Calculated properties

In2AlGaN3Sb in Cm, no. 8 by r²SCAN → cell volume V (Z = 2) 292.6 Å³
ZrTi3O8 in C2/m, no. 12 by optB88-vdW → unit-cell volume 269.0 Å³, number of formula units Z 2
Ca2CO4 in Pnma, no. 62 by r²SCAN → cell volume V (Z = 4) 343.2 Å³
Sr3PtZn3 in Imm2 by r²SCAN → volume of the unit cell 391.2 Å³, number of atoms in the cell 14